DFT results

Formula, Space group, Theory, Result
orthorhombic AlY3Se6, Cmc2_1, r2SCAN and r2SCAN+rVV10, largest linear electro-optic coefficient 2.39 pm/V; maximum n³r 40.9 pm/V; maximum electro-optic figure of merit n³r/ε (ε along the field) 3.27 pm/V
monoclinic CaSb2S4, C2, r2SCAN and r2SCAN+rVV10, largest linear electro-optic coefficient 4.44 pm/V; maximum n³r 77.3 pm/V; maximum electro-optic figure of merit n³r/ε (ε along the field) 3.40 pm/V
Nb2O5, P212121, DFT-r2SCAN, largest linear electro-optic coefficient 3.56 pm/V; maximum n³r 36.5 pm/V; maximum electro-optic figure of merit n³r/ε (ε along the field) 1.45 pm/V
monoclinic ordered Cd0.5Zn0.5Te0.25Se0.75, C2, r2SCAN and r2SCAN+rVV10, largest linear electro-optic coefficient 4.07 pm/V; maximum n³r 73.7 pm/V; maximum electro-optic figure of merit n³r/ε (ε along the field) 7.30 pm/V
monoclinic Al2MgTe2Se2, C2, r2SCAN and r2SCAN+rVV10, largest linear electro-optic coefficient 2.62 pm/V; maximum n³r 35.6 pm/V; maximum electro-optic figure of merit n³r/ε (ε along the field) 4.46 pm/V
orthorhombic PbCdK2, Cmcm, DFT-r2SCAN, largest linear electro-optic coefficient 0.00 pm/V; maximum n³r 0.00 pm/V; maximum electro-optic figure of merit n³r/ε (ε along the field) 0.00 pm/V
Ga4AsP3, P-43m, DFT-r2SCAN, largest linear electro-optic coefficient 1.80 pm/V; maximum n³r 55.5 pm/V; maximum electro-optic figure of merit n³r/ε (ε along the field) 4.69 pm/V; refraction index 3.134
monoclinic Zn2BO4H, P2_1, DFT-r2SCAN, largest linear electro-optic coefficient 1.63 pm/V; maximum n³r 7.78 pm/V; maximum electro-optic figure of merit n³r/ε (ε along the field) 1.37 pm/V
monoclinic LaCaSrSbO6, Pc, DFT-r2SCAN, largest linear electro-optic coefficient 2.97 pm/V; maximum n³r 22.0 pm/V; maximum electro-optic figure of merit n³r/ε (ε along the field) 1.33 pm/V
orthorhombic NbScO4, Pnc2, DFT-r2SCAN, largest linear electro-optic coefficient 8.30 pm/V; maximum n³r 90.0 pm/V; maximum electro-optic figure of merit n³r/ε (ε along the field) 4.05 pm/V
Ga3AsTe2Se, Cm, r2SCAN and r2SCAN+rVV10, largest linear electro-optic coefficient 5.71 pm/V; maximum n³r 166 pm/V; maximum electro-optic figure of merit n³r/ε (ε along the field) 13.2 pm/V
KSi2BO6, P212121, DFT-r2SCAN, largest linear electro-optic coefficient 0.26 pm/V; maximum n³r 1.01 pm/V; maximum electro-optic figure of merit n³r/ε (ε along the field) 0.18 pm/V
triclinic Al2ZnTeSe3, P1, r2SCAN and r2SCAN+rVV10, largest linear electro-optic coefficient 3.23 pm/V; maximum n³r 48.4 pm/V; maximum electro-optic figure of merit n³r/ε (ε along the field) 5.49 pm/V
YAgSe2, P212121, DFT-r2SCAN, largest linear electro-optic coefficient 1.58 pm/V; maximum n³r 33.3 pm/V; maximum electro-optic figure of merit n³r/ε (ε along the field) 2.02 pm/V
AgCd2AlS4, I-42m, DFT-r2SCAN, largest linear electro-optic coefficient 3.11 pm/V; maximum n³r 38.4 pm/V; maximum electro-optic figure of merit n³r/ε (ε along the field) 4.49 pm/V
orthorhombic Ti2Ca3O7, Imm2, DFT-r2SCAN, largest linear electro-optic coefficient 25.7 pm/V; maximum n³r 268 pm/V; maximum electro-optic figure of merit n³r/ε (ε along the field) 4.14 pm/V